Simulation summary

We ran r2SCAN+SOC on O₂Pb (C2/m) and found that its VB spin splitting is 0.00 meV, its valence-band spin-splitting constant is 0.00 eV Å, its CB spin splitting is 0.00 meV and its linear spin-splitting coefficient of the conduction band is 0.00 eV Å.
We ran r2SCAN+SOC on LiHfNiGa (F-43m) and found that its VB spin splitting is 89 meV and its CB spin splitting is 0.00 meV.
We ran r2SCAN+SOC on C₈H₁₂ClCu (P1̄) and found that its VB spin splitting is 0.00 meV, its valence-band spin-splitting constant is 0.00 eV Å, its CB spin splitting is 0.00 meV and its linear spin-splitting coefficient of the conduction band is 0.00 eV Å.
We ran r2SCAN+SOC on CsSe₄TiY (P2₁/m) and found that its VB spin splitting is 0.00 meV, its valence-band spin-splitting constant is 0.00 eV Å, its CB spin splitting is 0.00 meV and its linear spin-splitting coefficient of the conduction band is 0.00 eV Å.
When HfP₂Se₆ (Fdd2) is calculated with r2SCAN+SOC, the VB spin splitting is 21 meV, the CB spin splitting is 6 meV and the linear spin-splitting coefficient of the conduction band is 0.06 eV Å.
We ran r2SCAN+SOC on Ba₃Ca₂Ge₂N₆ (C2/c) and found that its VB spin splitting is 0.00 meV, its valence-band spin-splitting constant is 0.00 eV Å, its CB spin splitting is 0.00 meV and its linear spin-splitting coefficient of the conduction band is 0.00 eV Å.
We ran r2SCAN+SOC on Ba₂F₅O₈Si₂Y₃ (Pba2) and found that its VB spin splitting is 0.00 meV and its CB spin splitting is 0.00 meV.
When Sr3MgNb2O9 (P-3m1) is calculated with r2SCAN+SOC, the VB spin splitting is 0.00 meV, the valence-band spin-splitting constant is 0.00 eV Å, the CB spin splitting is 0.00 meV and the linear spin-splitting coefficient of the conduction band is 0.00 eV Å.